r²SCAN run on La2Co4Cu5Ag in Cmmm finished: unit cell volume = 752.2 Å³, number of atoms in the cell = 48, volume per atom = 15.67 Å³
r2SCAN+rVV10 run on orthorhombic BiGeS4 in P2_12_12, orthorhombic finished: unit cell volume = 611.0 Å³, number of formula units Z = 4